Calculated properties

crystal & symmetry & system & functional & remark & ZPL for capture of a valence-band hole (initial charge state +1) [eV] & Franck–Condon shift for hole capture at charge +1 [eV] & average phonon energy for hole capture in charge state +1 [meV] & Huang–Rhys factor (lower bound) for hole capture in the +1 charge state & classical activation energy for non-radiative capture of a hole by the defect with charge +1 [eV] & luminescence band maximum for radiative capture of a hole by the defect with charge +1 [eV] \\
\hline
K3VO3S & P21/m & substitutional Sm impurity at the K site (Sm_K), site 2e at 0.72 0.25 0.22 & r²SCAN with HSE06 band edges & further charges may be stable & 2.61 & 0.45 & 65 & 7.0 & 2.57 & 2.16 \\